Calculated properties

At the PBE+D3(BJ) level, an ultrathin sheet of ScSbSeTe2 (R3m) (3 layers) shows a cleaving energy of 0.82 J m⁻².

According to PBEsol, ordered Zr0.75Hf0.25O2 (Pmm2) (+3% uniaxial strain along [001]) has a calculated electronic band gap of 4.19 eV.

According to r2SCAN+rVV10 fit to orders, CuScMoCl7 (P-1) (transition: Néel) has a Weiss constant from a fit to ordered spin states of -844 K.

According to HSE06, ZnMoO4·H2O (P-1) has a calculated electronic band gap of 5.14 eV.

At the r2SCAN level, AgRhS2 (R3m) shows a calculated min. direct gap of 0.97 eV.

According to DD-r2SCANH with spin-orbit coupling, LiGaGeSe4 (I-4) has a calculated electronic band gap of 3.11 eV.

According to r2SCAN, SrPd2Cd2 (I4/mmm) has a D_calc of 7.66 g/cm³, an energy relative to competing phases of 29 meV atom⁻¹, a cohesive energy per atom of 2.94 eV/atom and a N(E_F) of 0.32 per eV per atom.

At the r2SCAN+rVV10 level, ScOBr (Pmmn) shows a D_calc of 3.87 g/cm³, an energy relative to competing phases of -35 meV atom⁻¹ and a cohesive energy per atom of 5.93 eV/atom.

According to LDA, NaInS2 (R-3m) has a calculated electronic band gap of 1.68 eV. In the lab, NaInS2 (R-3m) shows a band gap of 2.3 eV.

According to r2SCAN, ZrBrCl (C2/m) (remark: or more) has a maximum directional electron effective mass of 50 m_e.

At the r2SCAN+rVV10 level, CoTaS4 (P2_1/m) shows an atomic volume of 18.3 Å3/atom.

At the PBE level, ordered InP0.5Sb0.5 (P3m1) shows an atomic volume of 31.4 Å3/atom.

At the r2SCAN+rVV10 level, UB2O6 (Cm) shows a magnetic moment of 0.00 Bohr magnetons per atom.

At the PBE level, hcp Mg (P6_3/mmc) shows a D(E) averaged from about 0.2 eV below to about 0.2 eV above E_F of 0.424 states/eV per atom, a Drude ħω_p (rms average over x, y and z) of 7.822 eV, an in-plane Drude plasma frequency of 7.560 eV, a Drude plasma energy ħω_p along the c axis of 8.323 eV, a direction-averaged resistivity scaling figure of merit (ρ_0λ) of 9.503 10⁻¹⁶ Ω m² and a basal-plane ρλ of 9.984 10⁻¹⁶ Ω m².

According to r2SCAN, CsGaH2 (Pnma) has a D_calc of 3.78 g/cm³, an energy relative to competing phases of 18 meV atom⁻¹ and a cohesive energy per atom of 2.35 eV/atom.

According to r2SCAN+rVV10, CeMg2Si2-type BaPd2As2 has an atomic volume of 21.8 Å3/atom.